Calculated properties

| formula | symmetry | method | remark | result |
|---|---|---|---|---|
| Ag1 O4 Pd1 Rh1 | Imma | r2SCAN+SOC | The undoped crystal's own electrons and holes change the coefficient by 10 μV/K or more up to 10¹⁸ per cm³ at 300 K, up to 10²⁰ at 600 K and up to 10²¹ at 900 K, and the second set's often at heavier doping and lower temperature too. Those values, of which some even have their sign reversed, hang on the gap, and on giving electrons and holes the same relaxation time. r2SCAN usually makes a gap too narrow. HSE06 gives these bands a gap of 1.21 eV | thermoelectric power of the undoped crystal parallel to the c axis at 300 K -98 μV/K; thermoelectric power of the undoped crystal parallel to the c axis at 600 K -103 μV/K; thermoelectric power of the undoped crystal parallel to the c axis at 900 K -86 μV/K |
| Al2 P4 Sr3 | C2/c | HSE06+SOC | - | undoped Seebeck coefficient at 900 K 218 μV/K |
| N2 Na1 Nb1 | R-3m | HSE06+SOC | - | a-axis Seebeck coefficient αa (undoped, T = 900 K) 343 μV/K; thermoelectric power of the undoped crystal parallel to the c axis at 900 K -792 μV/K |
| Ba1 Bi2 Zn1 | I4/mmm | r2SCAN+SOC | The undoped crystal's own electrons and holes change the coefficient by 10 μV/K or more up to 10²⁰ per cm³ at 300 K, up to 10²¹ at 600 K and up to 10²¹ at 900 K, and the second set's often at heavier doping and lower temperature too. Those values, of which some even have their sign reversed, hang on the overlap, and on giving electrons and holes the same relaxation time. r2SCAN can close a real gap. HSE06 gives these bands no gap | undoped Seebeck coefficient at 300 K 31 μV/K; undoped Seebeck coefficient at 600 K 1 μV/K; undoped Seebeck coefficient at 900 K -19 μV/K |
| Al2 Ge1 S1 | I-42d | r2SCAN+SOC | - | a-axis Seebeck coefficient αa (undoped, T = 900 K) -479 μV/K; thermoelectric power of the undoped crystal parallel to the c axis at 900 K -409 μV/K |
| Ca2GeSe3 | Immm | HSE06+SOC | - | a-axis Seebeck coefficient αa (undoped, T = 900 K) -431 μV/K; undoped b-axis Seebeck coefficient at 900 K -447 μV/K |
| Be1 Cu2 Se4 Si1 | I-42m | r2SCAN+SOC | The undoped crystal's own electrons and holes change the coefficient by 10 μV/K or more up to 10¹⁸ per cm³ at 900 K, and the second set's often at heavier doping and lower temperature too. Those values hang on the gap, and on giving electrons and holes the same relaxation time. r2SCAN usually makes a gap too narrow. HSE06 gives these bands a gap of 1.63 eV | undoped Seebeck coefficient at 600 K -290 μV/K; undoped Seebeck coefficient at 900 K -216 μV/K |
| Zr2Ru3Sb2 | R3m | r2SCAN+SOC | The undoped crystal's own electrons and holes change the coefficient by 10 μV/K or more up to 10¹⁸ per cm³ at 600 K and up to 10¹⁹ at 900 K, and the second set's often at heavier doping and lower temperature too. Those values hang on the gap, and on giving electrons and holes the same relaxation time. HSE06 gives these bands a gap of 1.15 eV | a-axis Seebeck coefficient αa (undoped, T = 600 K) 530 μV/K; a-axis Seebeck coefficient αa (undoped, T = 900 K) 386 μV/K; thermoelectric power of the undoped crystal parallel to the c axis at 600 K 433 μV/K; thermoelectric power of the undoped crystal parallel to the c axis at 900 K 310 μV/K |
| Al2 As1 Bi1 | I-42d | HSE06+SOC | - | a-axis Seebeck coefficient αa (undoped, T = 600 K) -518 μV/K; a-axis Seebeck coefficient αa (undoped, T = 900 K) -327 μV/K; thermoelectric power of the undoped crystal parallel to the c axis at 600 K -306 μV/K; thermoelectric power of the undoped crystal parallel to the c axis at 900 K -141 μV/K |
| ZrCl | R-3m | HSE06+SOC | - | undoped Seebeck coefficient at 300 K -30 μV/K; undoped Seebeck coefficient at 600 K -33 μV/K; undoped Seebeck coefficient at 900 K -34 μV/K |
| In6 Se7 | P21/m | r2SCAN+SOC | The undoped crystal's own electrons and holes change the coefficient by 10 μV/K or more up to 10¹⁹ per cm³ at 300 K, up to 10¹⁹ at 600 K and up to 10²⁰ at 900 K, and the second set's often at heavier doping and lower temperature too. Those values, of which some even have their sign reversed, hang on the gap, and on giving electrons and holes the same relaxation time. r2SCAN usually makes a gap too narrow. HSE06 gives these bands a gap of 0.30 eV | intrinsic S at T = 300 K along the principal axis with the smallest σ -85 μV/K; intrinsic S at T = 600 K along the principal axis with the smallest σ -120 μV/K; intrinsic S at T = 900 K along the principal axis with the smallest σ -164 μV/K |
| rock salt AgF | - | r2SCAN+SOC | The undoped crystal's own electrons and holes change the coefficient by 10 μV/K or more up to 10²¹ per cm³ at 300 K, up to 10²¹ at 600 K and up to 10²¹ at 900 K, and the second set's often at heavier doping and lower temperature too. Those values hang on the overlap, and on giving electrons and holes the same relaxation time. r2SCAN can close a real gap. HSE06 gives these bands a gap of 1.31 eV | undoped Seebeck coefficient at 300 K 38 μV/K; undoped Seebeck coefficient at 600 K 21 μV/K; undoped Seebeck coefficient at 900 K 10 μV/K |
| Ag2CdGeTe2Se2 | Fmm2 | r2SCAN+SOC | The undoped crystal's own electrons and holes change the coefficient by 10 μV/K or more up to 10¹⁹ per cm³ at 300 K, up to 10²⁰ at 600 K and up to 10²⁰ at 900 K, and the second set's often at heavier doping and lower temperature too. Those values, of which some even have their sign reversed, hang on the gap, and on giving electrons and holes the same relaxation time. r2SCAN usually makes a gap too narrow. HSE06 gives these bands a gap of 0.41 eV | a-axis Seebeck coefficient αa (undoped, T = 300 K) 23 μV/K; a-axis Seebeck coefficient αa (undoped, T = 600 K) 52 μV/K; a-axis Seebeck coefficient αa (undoped, T = 900 K) 60 μV/K; undoped b-axis Seebeck coefficient at 300 K -114 μV/K; undoped b-axis Seebeck coefficient at 600 K -134 μV/K; undoped b-axis Seebeck coefficient at 900 K -161 μV/K |
| Ge1 In2 Te1 | I-42d | HSE06+SOC | - | a-axis Seebeck coefficient αa (undoped, T = 300 K) -501 μV/K; a-axis Seebeck coefficient αa (undoped, T = 600 K) -255 μV/K; a-axis Seebeck coefficient αa (undoped, T = 900 K) -170 μV/K; thermoelectric power of the undoped crystal parallel to the c axis at 300 K -516 μV/K; thermoelectric power of the undoped crystal parallel to the c axis at 600 K -253 μV/K; thermoelectric power of the undoped crystal parallel to the c axis at 900 K -168 μV/K |
| ScSe2 | C2/m | r2SCAN+SOC | The undoped crystal's own electrons and holes change the coefficient by 10 μV/K or more up to 10¹⁹ per cm³ at 600 K and up to 10¹⁹ at 900 K, and the second set's often at heavier doping and lower temperature too. Those values hang on the gap, and on giving electrons and holes the same relaxation time. r2SCAN usually makes a gap too narrow. HSE06 gives these bands a gap of 0.87 eV | intrinsic Seebeck coefficient along the direction of highest electrical conductivity at 300 K 342 μV/K; intrinsic Seebeck coefficient along the direction of highest electrical conductivity at 600 K 219 μV/K; intrinsic Seebeck coefficient along the direction of highest electrical conductivity at 900 K -117 μV/K; intrinsic Seebeck coefficient along the second most conductive axis at 300 K -165 μV/K; intrinsic Seebeck coefficient along the second most conductive axis at 600 K -127 μV/K; intrinsic Seebeck coefficient along the second most conductive axis at 900 K 165 μV/K |
| Cu2 Hg1 S2 Sn1 Te2 | C2 | r2SCAN+SOC | The undoped crystal's own electrons and holes change the coefficient by 10 μV/K or more up to 10¹⁹ per cm³ at 300 K, up to 10²⁰ at 600 K and up to 10²⁰ at 900 K, and the second set's often at heavier doping and lower temperature too. Those values, of which some even have their sign reversed, hang on the gap, and on giving electrons and holes the same relaxation time. r2SCAN usually makes a gap too narrow. HSE06 gives these bands a gap of 0.51 eV | intrinsic Seebeck coefficient along the direction of highest electrical conductivity at 300 K -58 μV/K; intrinsic Seebeck coefficient along the direction of highest electrical conductivity at 600 K -98 μV/K; intrinsic Seebeck coefficient along the direction of highest electrical conductivity at 900 K -82 μV/K; intrinsic Seebeck coefficient along the second most conductive axis at 300 K -91 μV/K; intrinsic Seebeck coefficient along the second most conductive axis at 600 K -72 μV/K; intrinsic Seebeck coefficient along the second most conductive axis at 900 K -118 μV/K |
| BiCuOS | P4/nmm | HSE06+SOC | - | undoped Seebeck coefficient at 600 K -418 μV/K; undoped Seebeck coefficient at 900 K -319 μV/K |
| CaSn2Se3 | Immm | r2SCAN+SOC | The undoped crystal's own electrons and holes change the coefficient by 10 μV/K or more up to 10¹⁹ per cm³ at 900 K, and the second set's often at heavier doping and lower temperature too. Those values hang on the gap, and on giving electrons and holes the same relaxation time. r2SCAN usually makes a gap too narrow. HSE06 gives these bands a gap of 0.72 eV | a-axis Seebeck coefficient αa (undoped, T = 300 K) 415 μV/K; a-axis Seebeck coefficient αa (undoped, T = 600 K) 134 μV/K; a-axis Seebeck coefficient αa (undoped, T = 900 K) 58 μV/K; undoped b-axis Seebeck coefficient at 300 K 23 μV/K; undoped b-axis Seebeck coefficient at 600 K 1 μV/K; undoped b-axis Seebeck coefficient at 900 K -3 μV/K |
| Mo3 S2 Se2 Te2 | P3m1 | HSE06+SOC | - | undoped Seebeck coefficient at 300 K 22 μV/K; undoped Seebeck coefficient at 600 K 15 μV/K; undoped Seebeck coefficient at 900 K 5 μV/K |
| Ba2 O6 Rh1 Te1 | R-3m | r2SCAN+SOC | The undoped crystal's own electrons and holes change the coefficient by 10 μV/K or more up to 10¹⁸ per cm³ at 900 K, and the second set's often at heavier doping and lower temperature too. Those values hang on the gap, and on giving electrons and holes the same relaxation time. r2SCAN usually makes a gap too narrow. HSE06 gives these bands a gap of 1.47 eV | undoped Seebeck coefficient at 600 K 534 μV/K; undoped Seebeck coefficient at 900 K 381 μV/K |
| Ag1 In5 Se8 | P-42m | HSE06+SOC | - | a-axis Seebeck coefficient αa (undoped, T = 900 K) -411 μV/K; thermoelectric power of the undoped crystal parallel to the c axis at 900 K -646 μV/K |
| Al1 P1 Si1 | P3m1 | HSE06+SOC | - | a-axis Seebeck coefficient αa (undoped, T = 900 K) -98 μV/K; thermoelectric power of the undoped crystal parallel to the c axis at 900 K -756 μV/K |
| Ag1 In1 Te3 Zn1 | Cm | r2SCAN+SOC | The undoped crystal's own electrons and holes change the coefficient by 10 μV/K or more up to 10¹⁸ per cm³ at 600 K and up to 10¹⁹ at 900 K, and the second set's often at heavier doping and lower temperature too. Those values hang on the gap, and on giving electrons and holes the same relaxation time. r2SCAN usually makes a gap too narrow. HSE06 gives these bands a gap of 0.87 eV | intrinsic S at T = 300 K along the principal axis with the smallest σ -816 μV/K; intrinsic S at T = 600 K along the principal axis with the smallest σ -454 μV/K; intrinsic S at T = 900 K along the principal axis with the smallest σ -332 μV/K |
| Ag2 Ge1 Si1 Te4 | Fmm2 | HSE06+SOC | - | thermoelectric power of the undoped crystal parallel to the c axis at 300 K -134 μV/K; thermoelectric power of the undoped crystal parallel to the c axis at 600 K -74 μV/K; thermoelectric power of the undoped crystal parallel to the c axis at 900 K -63 μV/K |
| Cu2HgSiSeS3 | Cm | r2SCAN+SOC | The undoped crystal's own electrons and holes change the coefficient by 10 μV/K or more up to 10¹⁸ per cm³ at 600 K and up to 10¹⁹ at 900 K, and the second set's often at heavier doping and lower temperature too. Those values, of which some even have their sign reversed, hang on the gap, and on giving electrons and holes the same relaxation time. r2SCAN usually makes a gap too narrow. HSE06 gives these bands a gap of 1.39 eV | undoped Seebeck coefficient at 300 K -641 μV/K; undoped Seebeck coefficient at 600 K -316 μV/K; undoped Seebeck coefficient at 900 K -223 μV/K |
| Ca3 N3 V1 | Cmcm | HSE06+SOC | - | undoped Seebeck coefficient at 900 K -232 μV/K |
| As1 Cu1 S4 Sn1 | Imma | HSE06+SOC | - | a-axis Seebeck coefficient αa (undoped, T = 600 K) -112 μV/K; a-axis Seebeck coefficient αa (undoped, T = 900 K) -85 μV/K; undoped b-axis Seebeck coefficient at 600 K -102 μV/K; undoped b-axis Seebeck coefficient at 900 K -76 μV/K; thermoelectric power of the undoped crystal parallel to the c axis at 600 K -518 μV/K; thermoelectric power of the undoped crystal parallel to the c axis at 900 K -347 μV/K |
| Mg1 O6 Pt3 | Cmmm | r2SCAN+SOC | The undoped crystal's own electrons and holes change the coefficient by 10 μV/K or more up to 10¹⁹ per cm³ at 600 K and up to 10²⁰ at 900 K, and the second set's often at heavier doping and lower temperature too. Those values hang on the gap, and on giving electrons and holes the same relaxation time. r2SCAN usually makes a gap too narrow. HSE06 gives these bands a gap of 1.21 eV | undoped Seebeck coefficient at 300 K 623 μV/K; undoped Seebeck coefficient at 600 K 332 μV/K; undoped Seebeck coefficient at 900 K 231 μV/K |
| zinc blende GaAs | - | r2SCAN+SOC | The undoped crystal's own electrons and holes change the coefficient by 10 μV/K or more up to 10¹⁸ per cm³ at 900 K, and the second set's often at heavier doping and lower temperature too. Those values hang on the gap, and on giving electrons and holes the same relaxation time. r2SCAN usually makes a gap too narrow. HSE06 gives these bands a gap of 1.26 eV | undoped Seebeck coefficient at 600 K -524 μV/K; undoped Seebeck coefficient at 900 K -353 μV/K |
| Bi2 S6 Sr5 Te2 | P-3m1 | r2SCAN+SOC | The undoped crystal's own electrons and holes change the coefficient by 10 μV/K or more up to 10¹⁸ per cm³ at 600 K and up to 10¹⁹ at 900 K, and the second set's often at heavier doping and lower temperature too. Those values, of which some even have their sign reversed, hang on the gap, and on giving electrons and holes the same relaxation time. r2SCAN usually makes a gap too narrow. HSE06 gives these bands a gap of 0.61 eV | a-axis Seebeck coefficient αa (undoped, T = 300 K) -462 μV/K; a-axis Seebeck coefficient αa (undoped, T = 600 K) -276 μV/K; a-axis Seebeck coefficient αa (undoped, T = 900 K) -206 μV/K |
| BaCaAs2 | P-6m2 | r2SCAN+SOC | The undoped crystal's own electrons and holes change the coefficient by 10 μV/K or more up to 10¹⁸ per cm³ at 300 K, up to 10¹⁹ at 600 K and up to 10²⁰ at 900 K, and the second set's often at heavier doping and lower temperature too. Those values, of which some even have their sign reversed, hang on the gap, and on giving electrons and holes the same relaxation time. r2SCAN usually makes a gap too narrow. HSE06 gives these bands a gap of 0.44 eV | a-axis Seebeck coefficient αa (undoped, T = 300 K) 50 μV/K; a-axis Seebeck coefficient αa (undoped, T = 600 K) 55 μV/K; a-axis Seebeck coefficient αa (undoped, T = 900 K) 58 μV/K; thermoelectric power of the undoped crystal parallel to the c axis at 300 K -287 μV/K; thermoelectric power of the undoped crystal parallel to the c axis at 600 K -217 μV/K; thermoelectric power of the undoped crystal parallel to the c axis at 900 K -198 μV/K |
| Ba1 Cu2 F2 Se2 Sr1 | P4mm | r2SCAN+SOC | - | undoped Seebeck coefficient at 900 K -595 μV/K |